Simulation summary

[PET-OMAD-S (machine-learned potential)] TiTaW₂ (Cmm2): cell volume V = 130.0 Å³, number of atoms in the cell = 8, volume per atom = 16.25 Å³
[PET-OMat-S (machine-learned potential)] HfZrNbN₃ (P3m1): cell volume = 69.66 Å³, number of formula units Z = 1
[r2SCAN] Co6Ni2SiGe3 (Pm): cell volume = 134.2 Å³, number of formula units Z = 1, volume per atom = 11.18 Å³
[PBEsol] WPd₂NiGe₂ (P4̄m2): cell volume (6 atoms) = 87.88 Å³
[r2SCAN] Ca₃GdBi₃ (P2₁3): conventional cell volume = 886.5 Å³, number of formula units Z = 4
[PBEsol] BaSrPt₂Pb₆ (Amm2): unit-cell volume = 579.0 Å³, number of formula units Z = 2
[PBEsol] CsCl-type CuTi: unit cell volume = 27.98 Å³, number of atoms in the cell = 2
[rev-vdW-DF2] CuAg3Mo2Te8 (F222): unit cell volume = 1710 Å³, number of atoms in the cell = 56